We ran r²SCAN+rVV10 on WSe2(0001) covered by NaLuS2(0001) and found that its work of separation W_sep is 0.288 J/m², its shortest nearest-neighbor distance across the interface is 2.87 Å and its interface dipole is -0.964 eV.
When Cu(110) covered by Ti2O3(01-12), coincidence cell 2 is calculated with r²SCAN+rVV10, the work of separation W_sep is 1.58 J/m², the shortest nearest-neighbor distance across the interface is 2.00 Å and the Φ(film) − Φ(substrate) is -1.67 eV.
When V(110) on SrHfO3(001) (orthorhombic perovskite structure) is calculated with r²SCAN+rVV10 (remark: this method failed a lab check: a work of adhesion's change between two substrates), the work of separation W_sep is 2.46 J/m², the min(W_sep, 2γ_metal) is 2.46 J/m² and the Young–Dupré contact angle is 99.2 °.
We ran r²SCAN+rVV10 on Nb4AlC3(0001) covered by DyH2(111) and found that its work of separation W_sep is 2.45 J/m², its shortest nearest-neighbor distance across the interface is 1.99 Å and its Φ(film) − Φ(substrate) is -1.61 eV.
We ran r²SCAN+rVV10 on LiGa(100) covered by TiAlN2(001) [rock salt (100)] and found that its work of separation W_sep is 1.52 J/m², its shortest nearest-neighbor distance across the interface is 1.99 Å and its Φ(film) − Φ(substrate) is -2.15 eV.
When AgAlTe2(110) covered by Co2Si(001) is calculated with r²SCAN+rVV10 (remark: this method failed a lab check: work of separation), the work of separation W_sep is 1.73 J/m².
When R-3c AlF3(10-11) on R-3c Ga2O3(0001) is calculated with r²SCAN+rVV10, the work of separation W_sep is 1.15 J/m², the shortest nearest-neighbor distance across the interface is 1.82 Å and the interface dipole is 3.59 eV.
We ran r²SCAN+rVV10 on CaP(10-10) covered by CuAlS2(101) and found that its work of separation W_sep is 1.35 J/m², its shortest nearest-neighbor distance across the interface is 2.30 Å and its interface dipole is 1.00 eV.
When SnSe2(0001) covered by Bi2Ti4O11(201) is calculated with r²SCAN+rVV10, the work of separation W_sep is 0.32 J/m², the shortest nearest-neighbor distance across the interface is 2.93 Å and the interface dipole is 0.32 eV.
We ran r²SCAN+rVV10 on SrTiO3(100) covered by trigonal La2O3(0001) and found that its work of separation W_sep is 1.25 J/m², its shortest nearest-neighbor distance across the interface is 1.90 Å and its interface dipole is -0.345 eV.
We ran r²SCAN+rVV10 on BaAu2O4(110) covered by WSe2(0001) and found that its work of separation W_sep is 0.483 J/m², its shortest nearest-neighbor distance across the interface is 2.60 Å and its interface dipole is -1.25 eV.
We ran r²SCAN+rVV10 on YGa2(11-20) covered by Zr2Si(211) and found that its work of separation W_sep is 2.88 J/m², its shortest nearest-neighbor distance across the interface is 2.62 Å and its Φ(film) − Φ(substrate) is -0.37 eV.